First-principles data

Formula & Space group & Method & Result \\
\hline
HgTl2SiS4 & I-42m, No. 121 & HSE & volume of the unit cell 405.8 Å³; number of formula units Z 2 \\
wurtzite InP & P63mc & PBE+D3 & volume of the unit cell (4 atoms) 104.4 Å³; volume per atom 26.11 Å³ \\